## In2BAs3 (space group P3m1, #156)
PBE+D3(BJ) results
unit cell volume: 141.6 Å³
number of formula units Z: 1

## Cs5Au5HgBi4 (space group C2/m, #12)
r²SCAN results
unit cell volume (30 atoms): 1253 Å³

## C40 TaGe2
r2SCAN+rVV10 results
unit cell volume (Z = 3): 143.0 Å³

## YAuAgAl (space group Imm2, #44)
HISS results
unit cell volume: 156.9 Å³
number of formula units Z: 2

## C5H6N2O5 (space group P-1)
rVV10 results
unit cell volume (Z = 2): 328.2 Å³

## MgAl2O4 (space group R-3, #148)
r²SCAN results
unit cell volume (hexagonal axes): 1527 Å³
number of atoms in the cell: 126

## SrCu (space group R-3m)
r²SCAN results
unit cell volume (hexagonal axes, Z = 6): 374.6 Å³

## Sc6ZnAs2 (space group P-62m, #189)
r²SCAN results
unit cell volume (Z = 1): 185.2 Å³
volume per atom: 20.58 Å³

## RbTlSrCl6 (space group P-31c)
r2SCAN+rVV10 results
unit cell volume: 599.8 Å³
number of atoms in the cell: 18

## RhAu2Zn4 (space group I4/mmm, #139)
r²SCAN results
unit cell volume (Z = 2): 224.2 Å³

## rhombohedral Gd6UO12
PBEsol+U results
unit cell volume (hexagonal axes): 826.6 Å³
number of formula units Z: 3

## Hg3Zn3S4Se2 (space group P3m1, #156)
PET-OMat-S+D3(BJ) (machine-learned potential) results
unit cell volume (12 atoms): 283.8 Å³
volume per atom: 23.65 Å³

## InSnCu4 (space group F-43m, #216)
optB88-vdW results
unit cell volume: 378.2 Å³
number of formula units Z: 4

## Hf2TiN (space group P63/mmc, #194)
LDA results
unit cell volume: 122.9 Å³
number of atoms in the cell: 8

## HfZrTi2O8 (space group P2, #3)
r²SCAN results
unit cell volume: 135.7 Å³
number of formula units Z: 1

## Ba3MgO (space group Pm-3m, #221)
r2SCAN+D3(BJ) results
unit cell volume: 174.6 Å³
number of atoms in the cell: 5

## La2InGa3Al4 (space group Amm2, #38)
PBEsol results
unit cell volume: 416.0 Å³
number of formula units Z: 2

## NbRh (space group P4/mmm)
PBEsol results
unit cell volume: 30.64 Å³
number of atoms in the cell: 2

## V2SnGeH2 (space group Pmm2)
PBE results
unit cell volume: 71.73 Å³
number of atoms in the cell: 6

## C12H14N2O2Te4 (space group P21/c)
rVV10 results
unit cell volume: 863.0 Å³
number of atoms in the cell: 68

## MnIr5 (space group Cmmm, #65)
MACE-MPA-0 (machine-learned potential) results
unit cell volume: 170.0 Å³
number of formula units Z: 2
volume per atom: 14.16 Å³

## La4Ni2Sn5 (space group C2/m)
r²SCAN results
unit cell volume (Z = 2): 577.3 Å³

## Sr3ZnCuO5 (space group Imm2, #44)
MACE-MPA-0 (machine-learned potential) results
unit cell volume (20 atoms): 292.7 Å³

## CaZn3S2Se2 (space group R3m, #160)
r2SCAN+rVV10 results
unit cell volume (hexagonal axes): 558.0 Å³
number of formula units Z: 3

## HfCo6Ge6 (space group P6/mmm, #191)
SevenNet-l3i5 (machine-learned potential) results
unit cell volume (13 atoms): 171.7 Å³

## LiLaY2TiO7 (space group P21, #4)
r²SCAN results
unit cell volume: 303.1 Å³
number of formula units Z: 2

## CdZn2S3 (space group P3m1)
AM05+U results
unit cell volume: 123.4 Å³
number of atoms in the cell: 6

## rock-salt InAs
PET-OMAD-S (machine-learned potential) results
unit cell volume (Z = 4): 180.9 Å³

## LaAlF6 (space group R-3)
SevenNet-l3i5 (machine-learned potential) results
unit cell volume (hexagonal axes, Z = 3): 407.0 Å³

## ilmenite-type CaSnO3
rigid-ion Morse (force field) results
unit cell volume (hexagonal axes, 30 atoms): 401.2 Å³

## RuNi (space group P-3m1, #164)
PBEsol results
unit cell volume (4 atoms): 48.36 Å³

## RbPbPSe4 (space group P21/m, #11)
r2SCAN+rVV10 results
unit cell volume (14 atoms): 416.6 Å³